Simulation summary

At the PET-OMat-S (machine-learned potential) level, ZrNb3CN3 (P3m1, #156) shows a unit cell volume (8 atoms) of 90.34 Å³.